Simulation summary

[BEEF-vdW] KRbSe (#216): electron effective mass m* = 0.32 m₀
[r²SCAN+rVV10] C6H6BBrO2 (#2): electron effective mass m* = 2.20 m₀
[GGA-PBEsol] MgGa2HfO6 (#146): electron effective mass m* = 0.36 m₀
[r²SCAN+rVV10] Ba5Sn2As6 (#55): electron effective mass m* = 0.21 m₀
[r²SCAN] RaPdPoO6 (#149): electron effective mass m* = 1.20 m₀
[r²SCAN] Li4Tm3YS8 (#166): electron effective mass m* = 0.52 m₀
[r²SCAN] CePrO2Te (#107): electron effective mass m* = 2.10 m₀
[r²SCAN+U] Rb2Ni2TeO6 (#12): electron effective mass m* = 0.48 m₀
[r²SCAN+rVV10] Cs2PbCl2F2 (#139): electron effective mass m* = 0.65 m₀
[r²SCAN+rVV10] Rh2TeSeBr2 (Cm): electron effective mass m* = 0.48 m₀
[r²SCAN+rVV10] CaAgScTe3 (#63): electron effective mass m* = 0.77 m₀
[r²SCAN] BiBO3 (#14): electron effective mass m* = 1.30 m₀
[AM05] LiLuO2 (I41/amd), +1.5% biaxial strain in the (110) plane, other dimensions held: electron effective mass m* = 0.41 m₀
[GGA-PBEsol] K2SrSnTe4 (I-42m): electron effective mass m* = 0.34 m₀
[rVV10] InAlTeS2 (#8) (remark: doubtful: the gap is so narrow that the bands may be inverted): electron effective mass m* = 0.14 m₀
[r²SCAN+rVV10] Rb2LiCoCl6 (#164) (remark: doubtful): electron effective mass m* = 1.98 m₀
[r²SCAN] Ag2CaPbCl6 (R3): electron effective mass m* = 1.31 m₀
[r²SCAN] GePbSi3C4Sn (P1): electron effective mass m* = 0.35 m₀
[r²SCAN] ZnS (#186), uniaxially strained by -1.2% along [11-20]: electron effective mass m* = 0.20 m₀; vs experiment: unstrained ZnS (phase not stated): electron mass = 0.28 m_e (300 K)
[vdW-DF3-opt2] ordered Mg0.75Zn0.25Se (#65): electron effective mass m* = 0.26 m₀
[TASK] Pb3Be3S2Se4 (#8), uniaxially strained by +0.75% along [010] (remark: doubtful): electron effective mass m* = 1.06 m₀
[DFT-LDA] Li6PN (P-3m1), 2 + 2 superlattice: electron effective mass m* = 0.30 m₀
[r²SCAN] LiYSSe (R3m): electron effective mass m* = 0.46 m₀
[optB88-vdW] Na2HfZr3N6 (#8) (remark: doubtful): electron effective mass m* = 0.76 m₀